Task: estimate the r²SCAN result for FeSiTi [Pnma].
Answer: main component V$_{zz}$ of the EFG tensor at Ti 0.69 ×10²¹ V/m², η$_{Q}$(Ti) 0.93, magnitude of C$_{Q}$(Ti) 4.13 MHz, Ti NQR frequency ν$_{NQR}$ (highest line) 0.802 MHz, main component V$_{zz}$ of the EFG tensor at Fe 2.18 ×10²¹ V/m² and η$_{Q}$(Fe) 0.53

Q: What does r²SCAN give for Pd5SiBi [P4/mmm]?
A: The main component V$_{zz}$ of the EFG tensor at Si is -0.06 ×10²¹ V/m², the η$_{Q}$(Si) is 0.00, the main component V$_{zz}$ of the EFG tensor at Bi is 15.8 ×10²¹ V/m², the η$_{Q}$(Bi) is 0.00, the magnitude of C$_{Q}$(Bi) is 161 MHz and the Bi NQR frequency ν$_{NQR}$ (highest line) is 26.8 MHz.

Q: What does r²SCAN+U give for CeO$_{5}$V$_{2}$ [Cmcm]?
A: The main component V$_{zz}$ of the EFG tensor at V is 2.82 ×10²¹ V/m², the η$_{Q}$(V) is 0.98, the magnitude of C$_{Q}$(V) is 3.54 MHz and the V NQR frequency ν$_{NQR}$ (highest line) is 0.681 MHz.

Task: estimate the r²SCAN result for Co$_{4}$MgY [F$\bar{4}$3m].
Answer: main component V$_{zz}$ of the EFG tensor at Y 0.00 ×10²¹ V/m², main component V$_{zz}$ of the EFG tensor at Mg 0.00 ×10²¹ V/m², main component V$_{zz}$ of the EFG tensor at Co -2.21 ×10²¹ V/m², η$_{Q}$(Co) 0.00, magnitude of C$_{Q}$(Co) 22.5 MHz and Co NQR frequency ν$_{NQR}$ (highest line) 4.82 MHz

Q: What does r²SCAN give for Ag$_{2}$InSc [P6$_{3}$/mmc]?
A: The main component V$_{zz}$ of the EFG tensor at Sc is -1.40 ×10²¹ V/m², the η$_{Q}$(Sc) is 0.00, the magnitude of C$_{Q}$(Sc) is 7.47 MHz, the Sc NQR frequency ν$_{NQR}$ (highest line) is 1.60 MHz, the main component V$_{zz}$ of the EFG tensor at Ag is -2.32 ×10²¹ V/m² and the η$_{Q}$(Ag) is 0.00.

Q: What does r²SCAN give for Ca$_{2}$In$_{2}$Mg [P4/mbm]?
A: The main component V$_{zz}$ of the EFG tensor at Ca is 1.63 ×10²¹ V/m², the η$_{Q}$(Ca) is 0.26, the magnitude of C$_{Q}$(Ca) is 1.61 MHz, the Ca NQR frequency ν$_{NQR}$ (highest line) is 0.343 MHz, the main component V$_{zz}$ of the EFG tensor at Mg is 1.76 ×10²¹ V/m² and the η$_{Q}$(Mg) is 0.00.

Q: What does r²SCAN give for F$_{8}$RhSr$_{2}$ [C2/m]?
A: The main component V$_{zz}$ of the EFG tensor at Sr is 6.80 ×10²¹ V/m², the η$_{Q}$(Sr) is 0.17, the magnitude of C$_{Q}$(Sr) is 50.1 MHz, the Sr NQR frequency ν$_{NQR}$ (highest line) is 8.34 MHz, the main component V$_{zz}$ of the EFG tensor at Rh is -21.1 ×10²¹ V/m² and the η$_{Q}$(Rh) is 0.50.

Q: What does r²SCAN give for Ac3Ga6O14 [P321]?
A: The main component V$_{zz}$ of the EFG tensor at Ac is 27.2 ×10²¹ V/m² and the η$_{Q}$(Ac) is 0.49.

Task: estimate the r²SCAN+rVV10 result for Ag$_{2}$Br$_{8}$Po [C2/m].
Answer: main component V$_{zz}$ of the EFG tensor at Ag 10.7 ×10²¹ V/m², η$_{Q}$(Ag) 0.43, main component V$_{zz}$ of the EFG tensor at Po 9.19 ×10²¹ V/m² and η$_{Q}$(Po) 0.77

Task: estimate the r²SCAN+U+rVV10 result for C10H22MnN4O16P4 [P-1].
Answer: main component V$_{zz}$ of the EFG tensor at Mn 2.96 ×10²¹ V/m², η$_{Q}$(Mn) 0.91, magnitude of C$_{Q}$(Mn) 23.6 MHz and Mn NQR frequency ν$_{NQR}$ (highest line) 6.34 MHz

Q: What does r²SCAN give for CsO$_{6}$OsPa [Imma]?
A: The main component V$_{zz}$ of the EFG tensor at Cs is -0.88 ×10²¹ V/m², the η$_{Q}$(Cs) is 0.63, the magnitude of C$_{Q}$(Cs) is 0.073 MHz and the Cs NQR frequency ν$_{NQR}$ (highest line) is 0.015 MHz.

Task: estimate the r²SCAN result for Ga$_{2}$V$_{2}$Zr [I4/mmm].
Answer: main component V$_{zz}$ of the EFG tensor at Zr 1.61 ×10²¹ V/m², η$_{Q}$(Zr) 0.00, magnitude of C$_{Q}$(Zr) 6.85 MHz, Zr NQR frequency ν$_{NQR}$ (highest line) 2.05 MHz, main component V$_{zz}$ of the EFG tensor at V -0.53 ×10²¹ V/m² and η$_{Q}$(V) 0.00

Task: estimate the r²SCAN result for PbYbF5 [C2/c].
Answer: main component V$_{zz}$ of the EFG tensor at Pb 7.33 ×10²¹ V/m² and η$_{Q}$(Pb) 0.22

Task: estimate the r²SCAN result for Ce$_{2}$Ir$_{4}$LiSi$_{3}$ [P$\bar{4}$m2].
Answer: main component V$_{zz}$ of the EFG tensor at Li 0.07 ×10²¹ V/m², η$_{Q}$(Li) 0.00, magnitude of C$_{Q}$(Li) 0.064 MHz and Li NQR frequency ν$_{NQR}$ (highest line) 0.032 MHz

Q: What does r²SCAN+rVV10 give for Ga$_{2}$PoSe$_{2}$ [I4$_{1}$md]?
A: The main component V$_{zz}$ of the EFG tensor at Se is -9.43 ×10²¹ V/m² and the η$_{Q}$(Se) is 0.05.

Q: What does r²SCAN give for Ir$_{2}$MgMn [P4/mmm]?
A: The main component V$_{zz}$ of the EFG tensor at Mg is -0.04 ×10²¹ V/m², the main component V$_{zz}$ of the EFG tensor at Mn is -1.04 ×10²¹ V/m², the η$_{Q}$(Mn) is 0.25, the magnitude of C$_{Q}$(Mn) is 8.30 MHz and the Mn NQR frequency ν$_{NQR}$ (highest line) is 2.46 MHz.

Task: estimate the r²SCAN result for SrNi6Zn6 [Immm].
Answer: main component V$_{zz}$ of the EFG tensor at Sr 1.28 ×10²¹ V/m², η$_{Q}$(Sr) 0.78, magnitude of C$_{Q}$(Sr) 9.45 MHz and Sr NQR frequency ν$_{NQR}$ (highest line) 1.49 MHz

Q: What does r²SCAN give for GdInRh$_{2}$ [P4/mmm]?
A: The main component V$_{zz}$ of the EFG tensor at In is 4.21 ×10²¹ V/m², the η$_{Q}$(In) is 0.00, the magnitude of C$_{Q}$(In) is 78.5 MHz and the In NQR frequency ν$_{NQR}$ (highest line) is 13.1 MHz.

Task: estimate the r²SCAN result for Cs(HF)(H2PO4) [Pbca].
Answer: main component V$_{zz}$ of the EFG tensor at F 14.7 ×10²¹ V/m² and η$_{Q}$(F) 0.03

Task: estimate the r²SCAN+rVV10 result for Tc2SeS3 [No. 2].
Answer: main component V$_{zz}$ of the EFG tensor at Se -10.8 ×10²¹ V/m² and η$_{Q}$(Se) 0.29

Q: What does r²SCAN give for Co$_{4}$Sn$_{4}$Sr$_{3}$ [I$\bar{4}$3m]?
A: The main component V$_{zz}$ of the EFG tensor at Sr is -10.0 ×10²¹ V/m², the η$_{Q}$(Sr) is 0.10, the magnitude of C$_{Q}$(Sr) is 73.8 MHz, the Sr NQR frequency ν$_{NQR}$ (highest line) is 12.3 MHz, the main component V$_{zz}$ of the EFG tensor at Co is 3.64 ×10²¹ V/m² and the η$_{Q}$(Co) is 0.58.

Task: estimate the r²SCAN result for F$_{2}$K$_{5}$O$_{4}$Sb [Amm2].
Answer: main component V$_{zz}$ of the EFG tensor at Sb -1.64 ×10²¹ V/m², η$_{Q}$(Sb) 0.02, magnitude of C$_{Q}$(Sb) 21.5 MHz, Sb NQR frequency ν$_{NQR}$ (highest line) 6.46 MHz, main component V$_{zz}$ of the EFG tensor at F -1.14 ×10²¹ V/m² and η$_{Q}$(F) 0.63

Task: estimate the r²SCAN result for spinel copper thiochromite.
Answer: main component V$_{zz}$ of the EFG tensor at Cu 0.00 ×10²¹ V/m², main component V$_{zz}$ of the EFG tensor at Cr -0.52 ×10²¹ V/m², η$_{Q}$(Cr) 0.00, magnitude of C$_{Q}$(Cr) 1.89 MHz, Cr NQR frequency ν$_{NQR}$ (highest line) 0.946 MHz and main component V$_{zz}$ of the EFG tensor at S 1.03 ×10²¹ V/m²

Q: What does r²SCAN give for Nb2Pd9Cu [P4/mmm]?
A: The main component V$_{zz}$ of the EFG tensor at Cu is 0.95 ×10²¹ V/m², the η$_{Q}$(Cu) is 0.00, the magnitude of C$_{Q}$(Cu) is 5.07 MHz and the Cu NQR frequency ν$_{NQR}$ (highest line) is 2.54 MHz.